First-principles data

compound	space group	method	unit cell volume (Z = 2) [Å³]
monoclinic Ti₂Pt₃	C2/m, monoclinic	r²SCAN+rVV10	152.1
orthorhombic TaPdAu	Pmmm, orthorhombic	r2SCAN	97.62